Calculated properties

CdRbSb (space group #187) by r²SCAN+rVV10 with independent particles and HSE06's gap → IPA optical dielectric constant 10.27, polarization anisotropy of the absorption onset 1.51 eV, theoretical maximum solar cell efficiency for a film 500 nm thick 18.0 %, abs. coeff. (589 nm) 10.89 per μm
PbRa2F6 (space group #71) by r2SCAN meta-GGA (remark: without LO-TO splitting) → highest-frequency Γ mode without LO–TO splitting 304 1/cm
HfYN2 (space group #166) by r2SCAN meta-GGA → theoretical density 9.52 g cm⁻³, cohesion energy 6.99 eV per atom, DOS(EF) 0.212 per eV per atom
BAsH2 (space group #198) by HSE06 hybrid DFT → calculated band gap Eg 4.24 eV